Calculated properties

monoclinic ordered Sn$_{0.5}$Ge$_{0.5}$Se (#11), Pm atomic arrangement with 0% mixed pairs | rev-vdW-DF2 | energy relative to the Pmc21 order 6.377 meV/atom